DFT results

Cs₂S [Fm-3m], spin-restricted | r²SCAN+rVV10 | volumetric mass density 3.76 g/cc | crystal binding energy relative to isolated atoms 2.81 eV/atom [measured: Cs2S (Pnma): density 4.19 g/cm³ (direct density measurement), cohesive energy 2.74 eV per atom (heats of formation)]
MnO [I-4m2], start: HSE06 | G₀W₀@HSE06 | G0W0 quasiparticle band gap with an HSE06 starting point 2.37 eV | smallest same-spin direct gap from G0W0 on top of HSE06 2.51 eV | splitting between majority- and minority-spin conduction band edges in HSE06-based G0W0 0.00 eV | exchange splitting of the valence band maximum from G0W0 on top of HSE06 0.00 eV [measured: MnO (Fm-3m): band gap 3.6 eV (298 K)]